With PET-OMat-S (machine-learned potential), we obtain for C4 Ge1 Nb1 Si4 (space group Cm, No. 8) a K_0 of 159 GPa.

Calculations on O3 V1 Zn1 (space group Cmcm, No. 63) with PBEsol+U yield a wavenumber of the highest-lying longitudinal polar phonon of 1049 cm⁻¹.